Calculated properties

R-3m CdCN2(01-12) on P21/c TaON(100); r2SCAN+rVV10; W_sep 1.15 J/m^2; shortest interatomic distance across the interface 2.21 Å; interface dipole potential -0.921 eV
TiTaFe4 (space group P-3m1); r2SCAN meta-GGA; DOS at EF with SOC 0.82 per eV per atom; cohesive energy including spin-orbit coupling 5.24 eV per atom
Ag3In8Ga (space group Pm-3m); r2SCAN meta-GGA; Ga 4s orbital occupancy per atom 1.1; occupied Ga 4s band centre relative to EF -6.53 eV; Ga 4p orbital occupancy per atom 2.3; occupied Ga 4p band centre relative to EF -3.64 eV
GaBP2 (space group R3m), ε_biax = +1% in the (0001) plane; r2SCAN meta-GGA; a 3.563 Å; length of lattice vector c 17.55 Å; mass per unit volume 3.678 g/cm^3; mean distance to the closest neighbouring atom 2.082 Å; min. B–1NN distance 1.961 Å; longest B–neighbour distance in the first coordination sphere 2.146 Å
Y3CTe2 (space group Immm); r2SCAN+rVV10; Vzz at the C nucleus 2.44 ×10²¹ V/m²; EFG asymmetry parameter η at the C site 0.08; Vzz at the Te nucleus 9.09 ×10²¹ V/m²; EFG asymmetry parameter η at the Te site 0.32
(2 1 1)-oriented La4Os6O19 surface (space group I23), outermost layer O, subsurface O, Os, Os (out of OsO) and 3 O; r2SCAN meta-GGA; WF 5.15 eV
Ga2AsP(112) (P-4m2) [zincblende (110)] with a CuCl(110) (F-43m) overlayer, coincidence cell 2; r2SCAN+rVV10 with dielectric-dependent hybrid r2SCAN band edges (remark: not checked against measurements); valence band lineup (CuCl measured from Ga2AsP) -0.81 eV; conduction band lineup (CuCl measured from Ga2AsP) 0.39 eV
Na2Mn(NH2)4 (space group P2_1/c); r2SCAN meta-GGA; magnetic moment 0.00 Bohr magnetons per atom
Sr8PdIn2 (space group C2/m); r2SCAN meta-GGA; ωp 1.66 eV; r.m.s. Fermi speed 2.49 ×10⁵ m/s; electrical resistivity times electron MFP 48.8 ×10⁻¹⁶ Ω m²; minimum unscreened plasma frequency 1.46 eV; ωp,max 1.79 eV; ρλ along the most favorable axis 42.2 ×10⁻¹⁶ Ω m²
Sr2ErBiO6 (space group P2_1/c); HSE06 hybrid DFT (remark: 4f levels left out); computed smallest direct gap 4.02 eV
NiRu2Ga3 (space group Cmmm); r2SCAN meta-GGA; C_abs/V of a small sphere in water (400–700 nm) 16 μm²/μm³; C_abs/V of a small sphere in water (700–1350 nm) 6.2 μm²/μm³
TiCo6Al6 (space group Immm); r2SCAN meta-GGA; E_form -0.37 eV per atom
SrO (space group P6_3/mmc); derived from diffusion Monte Carlo on cohesion (with LDA's fixed nodes) and from the RPA on formation and cohesion (on r2SCAN's orbitals); RPA underestimation of the cohesive energy 0.17 eV per atom
La2Ir4GaSb3 (space group P-4m2); r2SCAN meta-GGA; ε″ (interband, 3 eV) 12; ε″ (interband, 5 eV) 8.8
cubic CdTe, substitutional gallium on the cadmium site complexed with substitutional indium on the cadmium site (Ga_{Cd}–In_{Cd}); r2SCAN meta-GGA; complex binding energy (positive if bound) for (Ga_{Cd}–In_{Cd})[2+] from Ga_{Cd}[+] + In_{Cd}[+] -0.30 eV
Y2ScN3 (space group P-3m1); r2SCAN meta-GGA; mass per unit volume 5.41 g/cm^3; decomposition energy (negative if stable) 51 meV/atom; energy of cohesion 6.42 eV per atom
Mn2OF2 (space group C2/c); r2SCAN+U; volume 12.5 Å^3/atom
KCrO2 (space group R-3m); r2SCAN+U; formation energy relative to the convex hull 0.0 meV/atom; mass per unit volume 4.25 g/cm^3
Zn2Sn2AsP3 (space group C2), (110) surface, ending in half a plane of Zn over P; r2SCAN meta-GGA; WF 5.02 eV
La2Au3Sn6 (space group I4mm); r2SCAN meta-GGA; unscreened Drude plasma energy 3.67 eV; minimum principal-axis bare plasma energy ħω_p,min 2.60 eV; energy of the lowest-lying plasmon 12.48 eV; LSPR quality factor −ε′/ε″ (λ = 633 nm) 0.10; solar absorptance αs (opaque) 36 %; visible transmittance T_vis at a film thickness of 10 nm 21 %
SrSe2 (space group I4/mcm); r2SCAN+SOC (remark: The undoped crystal's own electrons and holes change the coefficient by 10 μV/K or more up to 10¹⁸ per cm³ at 900 K, and the second set's often at heavier doping and lower temperature too. Those values hang on the gap, and on giving electrons and holes the same relaxation time. r2SCAN usually makes a gap too narrow. HSE06 gives these bands a gap of 1.47 eV); intrinsic electrical conductivity divided by the relaxation time at 600 K 0.00092 ×10¹⁸ per Ω m s; intrinsic electrical conductivity divided by the relaxation time at 900 K 0.038 ×10¹⁸ per Ω m s
(1 1 0)-oriented K2Pd2CoS4 surface (space group Fmmm), film thickness 10.5 Å; DFT-LDA (remark: doubtful: it includes the strain energy of another functional's geometry); γ_surf 0.94 J/m^2
Na2GeSi3P6 (space group C2); HSE06 hybrid DFT; magnetic moment 0.00 Bohr magnetons per atom
Ba3GaGe3 (space group Imm2); r2SCAN meta-GGA; shear modulus of elasticity 24.3 GPa; Young's modulus E 59.8 GPa; Poisson's ratio 0.23; mass per unit volume 5.39 g/cm^3; B 36.7 GPa; universal anisotropic index 0.58